Compound; Space group; Functional; Maximum effective transverse piezoelectric coefficient e_31,f [C m⁻²]; Energy-harvesting figure of merit FOM_max [GPa]
monoclinic CaAu2F12; C2, No. 5; r2SCAN+rVV10 and r2SCAN; 0.21; 1.3